orthorhombic CdHgS2 (space group Pna21, orthorhombic), Cd monovacancy; r2SCAN+rVV10 with HSE06 band edges; charge-state transition level (4+/2+) referenced to the VBM 0.05 eV; charge-state transition level (4+/2+) under the CBM 1.27 eV; charge-state transition level (2+/0) referenced to the VBM 0.54 eV; charge-state transition level (2+/0) under the CBM 0.78 eV; charge-state transition level (0/2-) referenced to the VBM 0.80 eV; charge-state transition level (0/2-) under the CBM 0.52 eV
monoclinic InAgTeSe (space group Cc, monoclinic), Sn at the In position; DD-RSH-CAM; charge-state transition level (+/0) referenced to the VBM 1.21 eV; charge-state transition level (+/0) under the CBM 0.01 eV
orthorhombic CdMg2S3 (space group Fdd2, orthorhombic), Al at the Mg position, Wyckoff site 8a, x = 0, y = 0, z = 0; DD-RSH-CAM; charge-state transition level (+/0) referenced to the VBM 4.40 eV; charge-state transition level (+/0) under the CBM 0.07 eV
monoclinic ZrO2 (space group P21/c, monoclinic), pair made of Nb at the Zr position and F in an interstitial position; PBE0 (remark: Nb_Zr–F_i can rearrange into a lower defect); charge-state transition level (+/0) referenced to the VBM 1.38 eV; charge-state transition level (0/-) referenced to the VBM 4.34 eV; charge-state transition level (-/2-) referenced to the VBM 4.93 eV